First-principles data

When MnNi6Zn [No. 123] is calculated with PBEsol, the unit cell volume is 86.55 Å³, the number of atoms in the cell is 8 and the volume per atom is 10.82 Å³.
We ran PBEsol on Cs2Li5P2 [No. 164] and found that its unit cell volume (Z = 1) is 224.2 Å³ and its volume per atom is 24.91 Å³.
We ran r2SCAN on hexavanadium tridecaoxide [No. 8] and found that its volume of the unit cell is 446.9 Å³, its number of atoms in the cell is 38 and its volume per atom is 11.76 Å³.
When Nb3CN2 [No. 38] is calculated with PET-OMat-S (machine-learned potential), the unit-cell volume is 143.2 Å³, the number of formula units Z is 2 and the volume per atom is 11.93 Å³.
We ran r2SCAN+rVV10 on NbBS [No. 164] and found that its cell volume is 84.60 Å³ and its number of atoms in the cell is 6.
We ran PBEsol on ZrHfO4 [No. 115] and found that its cell volume (6 atoms) is 65.71 Å³.
When Ca4Cd3HgGe4 [I-42m] is calculated with r2SCAN, the volume of the unit cell is 572.0 Å³, the number of formula units Z is 2 and the volume per atom is 23.83 Å³.
We ran PBE on CTiO4 [I41/amd] and found that its conventional cell volume (Z = 4) is 206.8 Å³.
When titanium orthosilicate [No. 91] is calculated with rigid-ion Morse (force field), the unit-cell volume (Z = 4) is 479.5 Å³ and the volume per atom is 19.98 Å³.
We ran PBE on BaLi2SnSe4 [P-42c] and found that its unit-cell volume is 460.4 Å³, its number of formula units Z is 2 and its volume per atom is 28.78 Å³.
When 2H-molybdenum diselenide is calculated with rev-vdW-DF2, the volume of the unit cell (Z = 2) is 123.1 Å³.
When CdMgSe2 [No. 156] is calculated with LDA, the conventional cell volume is 421.8 Å³, the number of formula units Z is 4 and the volume per atom is 26.36 Å³.
We ran r2SCAN on Dy2CoGa6 [No. 225] and found that its conventional cell volume is 630.4 Å³ and its number of formula units Z is 4.
When TaFe2Rh [No. 139] is calculated with PBEsol, the cell volume is 106.5 Å³ and the number of formula units Z is 2.
We ran HSE06 on K2SrZn2Se4 [No. 12] and found that its volume of the conventional unit cell (Z = 2) is 522.8 Å³.
When LuCuO3 [C2/m] is calculated with r2SCAN+U, the cell volume (Z = 2) is 117.8 Å³.
We ran HSE06 on BaPbHf2O6 [No. 44] and found that its unit cell volume (20 atoms) is 289.4 Å³.
When Nb6Mn4AgPd [I4/mmm] is calculated with r2SCAN, the unit-cell volume is 365.3 Å³ and the number of formula units Z is 2.
When Pt2CoAl3 [No. 123] is calculated with PET-OMAD-S (machine-learned potential), the unit-cell volume (6 atoms) is 79.53 Å³.
We ran r2SCAN+rVV10 on Cs2SnI4 [No. 64] and found that its unit cell volume is 1421 Å³ and its number of formula units Z is 4.
We ran r2SCAN on AuCd2GaS4 [No. 121] and found that its unit-cell volume (16 atoms) is 372.0 Å³.
When FeCoPtMn5 [No. 25] is calculated with PBEsol (remark: doubtful), the cell volume (8 atoms) is 90.27 Å³.
We ran SCAN+rVV10 on KH2I [P21/m] and found that its unit cell volume is 221.3 Å³ and its number of atoms in the cell is 8.
When La7Ni16 [No. 121] is calculated with r2SCAN, the volume of the conventional unit cell (Z = 2) is 759.5 Å³.